Computed values

Hf4AlSnN2 in P-6m2 | r²SCAN | D(EF) with spin-orbit interaction 0.33 per eV per atom
intermetallic VZnSn4 in P4/mcc | r²SCAN | D(EF) with spin-orbit interaction 0.52 per eV per atom
intermetallic La11Ni4Sn6 in C2/m | r²SCAN | D(EF) with spin-orbit interaction 0.48 per eV per atom
Sr3Pd2Sn2 in Pbcm | r²SCAN | D(EF) with spin-orbit interaction 0.36 per eV per atom
tantalum cobalt boride TaCoB2 in Pnma | r²SCAN | D(EF) with spin-orbit interaction 0.33 per eV per atom | E_coh with spin-orbit coupling 6.74 eV atom⁻¹
Mn6SbO12 in R-3 | r²SCAN+U | D(EF) with spin-orbit interaction 0.20 per eV per atom
intermetallic SrPdPt2 in R-3m | r²SCAN | D(EF) with spin-orbit interaction 0.62 per eV per atom
iridium tin phosphide IrSnP in P2_1/c | r²SCAN | D(EF) with spin-orbit interaction 0.31 per eV per atom